Calculated properties

Q: What does PBEsol+DMFT give for MgCuO2 (Cmme, no. 67) (+3% uniaxial strain along [010])?
A: The maximum long-time d-shell magnetic moment in the paramagnetic phase is 0.885 Bohr magnetons and the largest instantaneous d-shell magnetic moment is 0.946 Bohr magnetons.

Q: What does r2SCAN+rVV10 give for tin diselenide (0001) on top of rhombohedral molybdenum disulfide (0001)?
A: The ideal work of separation (W_sep) is 0.28 J m⁻², the shortest nearest-neighbour distance across the interface is 3.46 Å and the interface dipole Δ is -0.08 eV.

Q: What does r2SCAN meta-GGA give for a random alloy of Ti0.75V0.25Au4 (I4/m)?
A: The cell volume per atom is 17 A^3/atom.

Task: estimate the r2SCAN meta-GGA result for Fe14AlSi (P4/mmm).
Answer: total magnetic moment per atom 2.2 μB/atom